First-principles data

crystal & space group & case & method & result \\
\hline
Zr$_3$AlN & Cmcm & +1.6% biaxial strain in the (010) plane, other dimensions held & r2SCAN+D3(BJ)-ATM & density of states within about 0.2 eV of the Fermi level 0.513 states/eV per atom \\
Si$_3$Ni$_2$ & Immm & on the lattice of Al3Ni2 & DFT-PBEsol & density of states within about 0.2 eV of the Fermi level 0.516 states/eV per atom \\
BaRhCoP2 & I-4m2 & - & PBEsol+SOC & density of states within about 0.2 eV of the Fermi level 0.863 states/eV per atom \\
HgZn5 & P-62m & - & DFT-PBEsol & density of states within about 0.2 eV of the Fermi level 0.304 states/eV per atom \\
BaSrMg$_2$Si$_2$ & P4mm & - & BEEF-vdW & density of states within about 0.2 eV of the Fermi level 0.083 states/eV per atom \\
NbSi$_2$ & Cmcm & +2.4% biaxial strain in the (001) plane & DFT (r2SCAN) & density of states within about 0.2 eV of the Fermi level 0.398 states/eV per atom; energy relative to the unstrained cell 15.12 meV/atom; mean in-plane stress, positive in tension 6.449 GPa \\
ThAu$_2$In & - & (110)-cut slab, about 12 Å thick, with Ag for the outermost Au & DFT-PBEsol & density of states within about 0.2 eV of the Fermi level 0.536 states/eV per atom \\
Rh$_3$Cu$_4$ & I4/mmm & (1 1 0) surface, 3.8 Å film & DFT (LDA) & density of states within about 0.2 eV of the Fermi level 1.657 states/eV per atom \\
FeNi$_3$B$_4$ & Pmm2 & - & TM & density of states within about 0.2 eV of the Fermi level 0.324 states/eV per atom; spin polarisation near the Fermi level -3.11 %; largest spin moment on one atom 1.312 μB \\
ZrNbWPd & Immm & +1% uniaxial strain along [010] & HSEsol & density of states within about 0.2 eV of the Fermi level 0.593 states/eV per atom; energy relative to the unstrained cell 1.013 meV/atom; uniaxial stress, positive in tension 1.713 GPa \\
LaYAgCu & P4mm & (1 1 0) surface, 10.0 Å film & BEEF-vdW & density of states within about 0.2 eV of the Fermi level 1.024 states/eV per atom \\
FeCo$_3$Pt & P2$_1$/m & - & r2SCAN+rVV10 & density of states within about 0.2 eV of the Fermi level 0.724 states/eV per atom; spin polarisation near the Fermi level -59.60 %; largest spin moment on one atom 3.110 μB \\
Hf$_3$S$_4$Te$_2$ & P-3m1 & - & DFT (LDA) & density of states within about 0.2 eV of the Fermi level 0.272 states/eV per atom \\
BaMgAuAg & R3m & - & DFT (r2SCAN) & density of states within about 0.2 eV of the Fermi level 0.504 states/eV per atom; mean Fermi velocity 6.149 10⁵ m/s \\
PdPtAgGa & I4/mmm & - & rev-vdW-DF2 & density of states within about 0.2 eV of the Fermi level 0.275 states/eV per atom \\
MgPtPd$_2$ & P4/mmm & - & LAK & density of states within about 0.2 eV of the Fermi level 0.911 states/eV per atom; mean Fermi velocity 3.860 10⁵ m/s \\